{"formula": "monoclinic Cd2ZnTe3 (33-1) surface", "sg": "Cc", "case": "Cd2ZnTe3-terminated, with Cd2ZnTe3 beneath, from the bulk band edges", "xc": "r2SCAN+rVV10", "CBM depth below vacuum [eV]": 4.14}
{"formula": "hexagonal GaN", "case": "As_{N}-C_{Ga}", "xc": "DFT-r2SCAN", "remark": "As_N–C_Ga(+1) can rearrange into a lower defect; As_N–C_Ga can rearrange into a lower defect", "minimum energy found with respect to the nearest pair for charge +1 and defect–defect distance 3.23 Å [eV]": 2.43, "minimum energy found with respect to the nearest pair for charge +1 and defect–defect distance 3.73 Å [eV]": 1.93, "minimum energy found with respect to the nearest pair for charge +1 and defect–defect distance 3.74 Å [eV]": 1.78, "minimum energy found with respect to the nearest pair for charge +1 and defect–defect distance 4.54 Å [eV]": 1.44}
{"formula": "Eu5O4(SeO3)2I3", "sg": "C2/m", "xc": "DFT-r2SCAN", "V_zz at the Se nucleus [×10²¹ V/m²]": -35.5, "EFG asymmetry parameter η at the Se site": 0.12}
{"formula": "ScHf5N5", "sg": "C2/m", "xc": "DFT-r2SCAN", "mean atomic volume [Å^3/atom]": 12.6}
{"formula": "Ti3GaC2 MAX phase", "xc": "DFT-r2SCAN", "E_f [eV/atom]": -0.93}
{"formula": "tetragonal Rb2Mn2InCl7", "sg": "I4/mmm", "xc": "r2SCAN+U+rVV10", "shortest Mn–Cl distance [Å]": 2.50, "shortest Rb–Cl distance [Å]": 3.24, "shortest In–Cl distance [Å]": 3.49}
{"formula": "rhombohedral Pb4Ti3TeO13", "sg": "R3m", "xc": "r2SCAN shifted to the HSE06 gap", "zero-frequency electronic refractive index": 2.44, "optical dielectric constant": 5.98, "589 nm refractive index": 2.58, "long-wavelength birefringence": 0.102, "birefringence value (Δn) at λ = 589 nm": 0.125, "direct-transition absorption onset at α = 1 × 10⁴ cm⁻¹ [eV]": 3.35}
{"formula": "hexagonal WMoTe2Se2", "sg": "P-6m2", "case": "carriers: holes", "xc": "a model fitted to full electron-phonon transport (PBEsol, on bands fitted to HSE06's, with spin-orbit coupling)", "maximum p-type power factor (direction-averaged, from a model fitted to full matrix elements) [μW/(cm K²)]": 23}
{"formula": "F-43m CuCl(110) on Pnma YScO3(100)", "xc": "r2SCAN+rVV10", "work of separation (WoS) [J m-2]": 1.06, "closest atomic contact across the interface [Å]": 1.84, "interface dipole [eV]": 1.07}
{"formula": "monoclinic Ba2GdPaO6", "sg": "C2/m", "xc": "DFT-r2SCAN", "mean atomic volume [Å^3/atom]": 17.0}
{"formula": "monoclinic MgMn2Pd3", "sg": "P2/m", "xc": "DFT-r2SCAN", "largest atomic magnetic moment [μ_B]": 4.15, "magnetization [T]": 0.00, "magnitude of the spin polarisation P at the Fermi energy [%]": 0.00, "E(lowest non-FM order) − E(FM) [meV per magnetic atom]": -113}
{"formula": "Y6As5Se", "sg": "C2/m", "xc": "DFT-r2SCAN", "ε″ (interband, 0.5 eV)": 0.38, "ε″ (interband, 0.75 eV)": 0.13, "ε″ (interband, 1 eV)": 0.07, "ε″ (interband, 1.25 eV)": 0.04, "ε″ (interband, 1.5 eV)": 0.60, "ε″ (interband, 2 eV)": 6.8}
{"formula": "trigonal silver fulminate (AgNCO)", "xc": "r2SCAN+D3(BJ)", "calculated band-gap energy [eV]": 3.30}
{"formula": "Ta5Nb4", "sg": "Fmmm", "xc": "r2SCAN+SOC", "remark": "doubtful: it includes the strain energy of another functional's geometry", "E_f [eV/atom]": 0.00}
{"formula": "monoclinic K6Ba6In5AlP12", "sg": "P2/c", "xc": "r2SCAN+rVV10", "bulk elastic modulus [GPa]": 35}
{"formula": "monoclinic NiP2S6", "sg": "C2", "case": "600 K", "xc": "r2SCAN+rVV10", "median heat-carrier speed in the most thermally conductive direction [km/s]": 3.0, "median relaxation time of heat-carrying phonons along the highest-κ direction [ps]": 8.3}